Simulation summary

Ge6SiC (space group P3m1), In substituting for Ge (site 3 of 6), 1 in 24 | DFT (r2SCAN) | D(E) averaged from about 0.4 eV below to about 0.4 eV above EF 0.118 states/eV per atom
PbSi5C3Ge3 (space group P3m1), +0.75% uniaxial strain along [1-100] | DFT (r2SCAN) | D(E) averaged from about 0.4 eV below to about 0.4 eV above EF 0.087 states/eV per atom
fcc ruthenium, substitutional nickel, 1 of 27 replaced | DFT (PBE) | D(E) averaged from about 0.4 eV below to about 0.4 eV above EF 1.075 states/eV per atom
cubic dititanium carbide | DFT-LDA | D(E) averaged from about 0.4 eV below to about 0.4 eV above EF 0.551 states/eV per atom